Simulation summary

PET-OMat-S (machine-learned potential) gives FeB (iron boride) (Cmcm, no. 63) a volume of the unit cell of 63.74 Å³ and a number of formula units Z of 4.